Calculated properties

According to r2SCAN with spin–orbit coupling, p-type conduction in YPSe4 in P-1 has a highest power factor over relaxation time (300 K) of 13 ×10¹⁰ W/(m K² s), a highest power factor over relaxation time (600 K) of 20 ×10¹⁰ W/(m K² s) and a highest power factor over relaxation time (900 K) of 25 ×10¹⁰ W/(m K² s).
According to r2SCAN with spin–orbit coupling, p-type conduction in apatite-type Ba10(PO4)6S (remark: The holes are so heavy that they may hop rather than move in bands, which the calculation assumes) has a highest power factor over relaxation time (300 K) of 2.2 ×10¹⁰ W/(m K² s), a highest power factor over relaxation time (600 K) of 1.4 ×10¹⁰ W/(m K² s) and a highest power factor over relaxation time (900 K) of 0.95 ×10¹⁰ W/(m K² s).
According to HSE06 with spin–orbit coupling, conduction electrons in Ca3SiN3F in C2/c has a highest power factor over relaxation time (300 K) of 2.8 ×10¹⁰ W/(m K² s), a highest power factor over relaxation time (600 K) of 7.1 ×10¹⁰ W/(m K² s) and a highest power factor over relaxation time (900 K) of 13 ×10¹⁰ W/(m K² s).
At the HSE06 with spin–orbit coupling level, electrons in cubic CdO2 in Pa-3 shows a highest power factor over relaxation time (300 K) of 19 ×10¹⁰ W/(m K² s), a highest power factor over relaxation time (600 K) of 36 ×10¹⁰ W/(m K² s) and a highest power factor over relaxation time (900 K) of 54 ×10¹⁰ W/(m K² s).
At the r2SCAN with spin–orbit coupling level, p-type conduction in PbZrO3 in P4mm shows a highest power factor over relaxation time (300 K) of 7.3 ×10¹⁰ W/(m K² s), a highest power factor over relaxation time (600 K) of 25 ×10¹⁰ W/(m K² s) and a highest power factor over relaxation time (900 K) of 53 ×10¹⁰ W/(m K² s).
According to r2SCAN with spin–orbit coupling, conduction electrons in Mg2C3 in C2/m has a highest power factor over relaxation time (300 K) of 10 ×10¹⁰ W/(m K² s), a highest power factor over relaxation time (600 K) of 30 ×10¹⁰ W/(m K² s) and a highest power factor over relaxation time (900 K) of 59 ×10¹⁰ W/(m K² s).
According to r2SCAN with spin–orbit coupling, p-type conduction in BaAgAs in P6_3/mmc (remark: The undoped crystal's own electrons and holes change the coefficient by 10 μV/K or more up to 10¹⁸ per cm³ at 600 K and up to 10¹⁹ at 900 K, and the second set's often at heavier doping and lower temperature too. Those values hang on the gap, and on giving electrons and holes the same relaxation time. r2SCAN usually makes a gap too narrow. HSE06 gives these bands a gap of 0.65 eV) has a highest power factor over relaxation time (300 K) of 4.4 ×10¹⁰ W/(m K² s), a highest power factor over relaxation time (600 K) of 13 ×10¹⁰ W/(m K² s) and a highest power factor over relaxation time (900 K) of 23 ×10¹⁰ W/(m K² s).
According to hybrid DFT (HSE06), p-type conduction in NaCl-type PrN has a highest power factor over relaxation time (with a coefficient of at least 100 microvolt per K, 300 K) of 36 ×10¹⁰ W/(m K² s).